Computed values

Within r²SCAN, YbIrGe (Pnma) is found to have an interband ε_2 at 3 eV of 12 and an interband ε_2 at 5 eV of 8.4.
Within r²SCAN, NaSrAsO₄ (Pnma) is found to have a d_NN(As–O) of 1.68 angstrom, a d_NN(Na–O) of 2.38 angstrom and a d_NN(Sr–O) of 2.46 angstrom.